Calculated properties

formula & functional & remark & result \\
\hline
film of bcc W(110) on hexagonal YCuO2(10-10) & r²SCAN+rVV10 & - & shortest nearest-neighbor distance across the interface 2.09 angstrom; interface dipole Δ 1.50 eV \\
non-crystalline Ge0.43Te0.34Sb0.23 & r²SCAN+rVV10 & a learned potential made the glass & mass per unit volume 5.677 g/cm^3; Young's modulus 34.623 GPa; average coordination number 3.170; mean bond distance 2.684 angstrom; per-atom formation energy 0.089 eV atom⁻¹ \\